{"compound": "Ta₃O₆N", "space_group": "Cm", "system": "(010)-oriented surface, top layer Ta₃O₆N, then Ta₃O₆N, from the bulk band edges", "method": "r2SCAN meta-GGA", "surface EA [eV]": 4.5}